Calculated properties

amorphous In2O3, holes trapped by the film itself, mean over sites by r2SCAN meta-GGA (remark: the same calculation in HSE06 failed its lab check; a learned potential made the glass) -> transition level above valence band (+2/+1) 0.64 eV, transition level above valence band (+1/0) 0.04 eV, transition level above valence band (+2/0) 0.34 eV
orthorhombic Ru4SiGe (Pmn21) by SevenNet-0 (machine-learned potential) -> energy of formation -0.28 eV per atom
rhombohedral CsTmS2 (R-3m), T = 600 K by r²SCAN+rVV10 -> lattice thermal conductivity 1.9 W/(m K), isotopically pure lattice thermal conductivity 1.9 W/(m K), lattice thermal conductivity in 100 nm grains 1.5 W/(m K), lattice thermal diffusivity 1.3 mm²/s, isochoric heat capacity 1.48 MJ/(m³ K), heat capacity weighted anharmonic linewidth percent of frequency 3.9
tetragonal NiPdAl2 (P4/mmm) by r2SCAN meta-GGA -> electrons per atom (filled shells, Ni 3d) 9.0, band centre from the Fermi level (filled shells, Ni 3d) -2.34 eV, electrons per atom (filled shells, Pd 4d) 9.4, band centre from the Fermi level (filled shells, Pd 4d) -4.18 eV, electrons per atom (filled shells, Al 3p) 2.3, band centre from the Fermi level (filled shells, Al 3p) -4.48 eV